According to r2SCAN+rVV10, LiTl<sub>2</sub>NbS<sub>4</sub> (Fddd, no. 70) has a m<sub>e</sub>* of 1.30 mₑ.
At the DFT (r2SCAN) level, SrLaReN<sub>4</sub> (P2<sub>1</sub>/m, no. 11) shows a m<sub>e</sub>* of 1.30 mₑ.
At the r2SCAN+rVV10 level, Rb<sub>3</sub>Ta<sub>2</sub>NCl<sub>10</sub> (I4/mmm, no. 139) shows a m<sub>e</sub>* of 1.90 mₑ.
According to r2SCAN+rVV10, BaCuScTe<sub>2</sub>Se (Cmcm, no. 63) has a m<sub>e</sub>* of 0.53 mₑ.
At the r2SCAN+rVV10 level, Ca<sub>2</sub>SbBr (C2/c, no. 15) shows a m<sub>e</sub>* of 0.43 mₑ.
At the DFT (r2SCAN) level, Na<sub>2</sub>UNpN<sub>4</sub> (P2/m, no. 10) shows a m<sub>e</sub>* of 2.10 mₑ.
According to hybrid DFT (HSE06), Sr<sub>2</sub>Bi<sub>2</sub>O<sub>7</sub> (C2/m, no. 12) (in the unit cell of Sr<sub>2</sub>V<sub>2</sub>O<sub>7</sub>) has a m<sub>e</sub>* of 0.45 mₑ.
According to r2SCAN+rVV10, Ge<sub>2</sub>SeS (R3m, no. 160) has a m<sub>e</sub>* of 0.35 mₑ.
At the DFT-PBEsol level, Pb3Cd2Se5 (R-3m) (remark: doubtful: the gap is so narrow that the bands may be inverted) shows a m<sub>e</sub>* of 0.16 mₑ.
At the r2SCAN+rVV10 level, SbCl<sub>3</sub> (antimony trichloride) (Pnma, no. 62) shows a m<sub>e</sub>* of 1.20 mₑ.
According to r2SCAN+rVV10, Cs<sub>2</sub>BaSrBr<sub>6</sub> (P2<sub>1</sub>/c, no. 14) has a m<sub>e</sub>* of 0.37 mₑ.
According to r2SCAN+rVV10, Cs2SnSe3 (C2/m) has a m<sub>e</sub>* of 1.10 mₑ.